Computed values

Q: What does PBEsol+D3(BJ) give for RbIF$_{2}$ (space group P6$_{3}$/mmc) (on the lattice of CsIF2) (remark: without LO-TO splitting)?
A: The highest zone-center phonon frequency is 458 cm-1.

Task: estimate the r2SCAN result for HfTiRuRh (space group P4mm).
Answer: field gradient Vzz (Hf) 2.50 ×10²¹ V/m², field gradient's asymmetry (Hf) 0.00, quadrupole coupling size (Hf) 204 MHz, highest NQR line (Hf) 43.6 MHz, field gradient Vzz (Ti) 0.10 ×10²¹ V/m² and field gradient's asymmetry (Ti) 0.00

Task: estimate the r2SCAN result for SrCrF$_{4}$ (space group I4/mcm) (no spin).
Answer: energy relative to the ferromagnetic start 3671 meV per Cr atom

Q: What does HSE06 give for C12H10O2S2 (space group P21/c)?
A: The calculated band gap is 2.67 eV.

Q: What does rVV10 give for MoTlOCl$_{4}$ (space group C2) (+0.75% biaxial strain in the (100) plane)?
A: The lowest optical phonon at the zone centre (negative if imaginary) is 30.52 cm⁻¹.

Task: estimate the r2SCAN result for Zr$_{2}$HfPdSi$_{4}$ (space group Pm) (+1.2% uniaxial strain along [100]).
Answer: lattice constant a 5.218 Å, lattice constant b 3.721 Å, lattice constant c 7.091 Å, density 6.995 g/cm³, mean distance to the nearest neighbour 2.543 Å and shortest distance from Zr to its first shell of neighbours 2.695 Å

Task: estimate the r²SCAN+rVV10 result for CrMo$_{2}$Se$_{2}$S$_{4}$ (space group R3m).
Answer: mean electron effective mass 1.60 m_e

Task: estimate the r2SCAN result for Cu$_{6}$SnSi$_{2}$S$_{9}$ (space group Cc).
Answer: formation energy -0.50 eV/atom

Task: estimate the r2SCAN result for ordered NiSb$_{1.5}$As$_{0.5}$ (space group Pm).
Answer: permittivity at 633 nm (ε1) 3.8 and permittivity at 633 nm (ε2) 36

Task: estimate the r2SCAN result for MoMn$_{5}$C$_{3}$ (space group Cm).
Answer: volume 10.7 Å³/atom

Task: estimate the r²SCAN+rVV10 result for lanthanum diarsenide (space group P2$_{1}$/c).
Answer: electrons per atom (filled shells, La 5d) 2.0, electrons per atom (filled shells, La 4f) 0.2, band centre from the valence band top (filled shells, La 4f) -1.61 eV, electrons per atom (filled shells, As 4s) 1.6, band centre from the valence band top (filled shells, As 4s) -10.41 eV and electrons per atom (filled shells, As 4p) 3.5

Task: estimate the r2SCAN result for MgGaAlS$_{4}$ (space group Imma).
Answer: quadrupole coupling size (Ga) 8.88 MHz, highest NQR line (Ga) 5.13 MHz, field gradient Vzz (Al) -0.92 ×10²¹ V/m², field gradient's asymmetry (Al) 0.25, quadrupole coupling size (Al) 3.27 MHz and highest NQR line (Al) 0.969 MHz

Task: estimate the r²SCAN with HSE06 band edges result for the point defect $\mathrm{H_{i}}$ in half-Heusler ZrRhSb.
Answer: transition level above valence band (+1/-1) 1.02 eV and transition level below conduction band (+1/-1) 0.52 eV

Q: What does r2SCAN give for scandium pyrogermanate (space group C2/c)?
A: The formation energy is -2.79 eV/atom.

Task: estimate the r2SCAN result for NaSr$_{2}$AcO$_{4}$ (space group P2/m).
Answer: electrons per atom (filled shells, Ac 6d) 1.2, band centre from the valence band top (filled shells, Ac 6d) -1.86 eV, electrons per atom (filled shells, Ac 5f) 0.5, band centre from the valence band top (filled shells, Ac 5f) -1.31 eV, electrons per atom (filled shells, O 2p) 5.1 and band centre from the valence band top (filled shells, O 2p) -1.29 eV

Q: What does r2SCAN give for ScMgPdIn (space group F$\bar{4}$3m)?
A: The states at the Fermi level per eV per atom of its element (Sc 3d) is 1.03, the states at the Fermi level per eV per atom of its element (Pd 4d) is 0.30, the states at the Fermi level per eV per atom of its element (In 5s) is 0.033 and the states at the Fermi level per eV per atom of its element (In 5p) is 0.49.